Computed values

When Y<sub>4</sub>Rh<sub>4</sub>Ga in C2/m is calculated with r2SCAN, the imaginary part of the interband dielectric function at 0.5 eV is 72, the imaginary part of the interband dielectric function at 0.75 eV is 43, the imaginary part of the interband dielectric function at 1 eV is 32, the imaginary part of the interband dielectric function at 1.25 eV is 27, the imaginary part of the interband dielectric function at 1.5 eV is 23 and the imaginary part of the interband dielectric function at 2 eV is 17.
We ran r2SCAN+rVV10 on KHgSb in P6<sub>3</sub>/mmc and found that its incompressibility is 26 GPa.
We ran DD-RSH-CAM on a cadmium antisite on the selenium site in ordered Mg<sub>0.5</sub>Cd<sub>0.5</sub>Se in R3m (site 3a at 0 0 0.88) (remark: further charges may be stable) and found that its (4+/3+) defect level above the top of the valence band is 0.38 eV, its (4+/3+) defect level below the bottom of the conduction band is 2.64 eV, its (3+/2+) defect level above the top of the valence band is 0.48 eV, its (3+/2+) defect level below the bottom of the conduction band is 2.54 eV, its (2+/0) defect level above the top of the valence band is 2.12 eV and its (2+/0) defect level below the bottom of the conduction band is 0.90 eV.
When CaAgZnGa2 in I-4m2 is calculated with r2SCAN, the intensity reflection coefficient at 450 nm is 52 %, the intensity reflection coefficient at 550 nm is 53 %, the intensity reflection coefficient at 633 nm is 60 % and the intensity reflection coefficient at 650 nm is 60 %.